tetragonal BaCrSb [No. 129] | r2SCAN+rVV10 | total spin moment: 0.00 μB per formula unit